Calculated properties

crystal, space group, method, remark, result
ZnLi₃SbO₅, Cm, r²SCAN, -, cell volume 191.2 Å³; number of formula units Z 2
Ga₂In₂S₂TeSe, Pm, r²SCAN, doubtful: it relaxed to a cell whose proportions differ from the given one's by over 8%, unit cell volume 214.1 Å³; number of atoms in the cell 8
ZnYCa, Cm, r²SCAN, -, unit cell volume (6 atoms) 169.5 Å³
FeRuGa, Pm, r²SCAN, -, conventional cell volume 80.45 Å³; number of formula units Z 2
BaZnF4, Cmc21, r²SCAN, -, unit cell volume (24 atoms) 355.6 Å³
AlSb, F-43m, r²SCAN, -, unit cell volume 235.8 Å³; number of atoms in the cell 8
HgCs, P1̄, GGA-PBEsol, -, conventional cell volume (8 atoms) 366.4 Å³
SnLiNaO₃, C2, DFT-LDA, -, cell volume 313.7 Å³; number of atoms in the cell 24
Zn₃CuMg, P1, GGA-PBEsol, -, volume of the conventional unit cell 434.1 Å³; number of atoms in the cell 30; volume per atom 14.47 Å³
CaRu2Al3, P4/mmm, r²SCAN+rVV10, -, unit cell volume (Z = 1) 97.67 Å³; volume per atom 16.28 Å³
Mg₉S₈F₂, P4̄m2, GGA-PBE, -, volume of the unit cell 341.6 Å³; number of atoms in the cell 19
La₂CaC₆, P2₁/c, r²SCAN, -, volume of the conventional unit cell 291.4 Å³; number of atoms in the cell 18; volume per atom 16.19 Å³
Rh3AsP, I212121, r²SCAN, -, conventional cell volume 292.5 Å³; number of formula units Z 4; volume per atom 14.63 Å³
Mg₂Be₃(PO₄)₃(OH)·6H₂O, P6₃, r²SCAN, -, unit cell volume (Z = 2) 689.6 Å³
GaTaTiC, P3̄m1, GGA-PBEsol, -, volume of the conventional unit cell 109.4 Å³; number of atoms in the cell 8
K2CaBr4, C2/m, HSE, -, volume of the conventional unit cell (14 atoms) 488.7 Å³